Computed values

Formula & Space group & Case & Method & Defect's acceptor level by DD-RSH-CAM, above the valence-band top [eV] & Defect's deepest level by DD-RSH-CAM, from the nearer band edge [eV] & Interstitial hydrogen's donor level below the conduction-band bottom, by DD-RSH-CAM [eV] & Formation energy of interstitial H⁺ at the valence-band top, from H2 gas, by DD-RSH-CAM [eV] \\
\hline
As4S4 & C2/c & interstitial H & the study of a defect in DD-RSH-CAM (with r2SCAN+rVV10's lattice and size correction) & 1.52 & 1.45 & 1.48 & 0.24 \\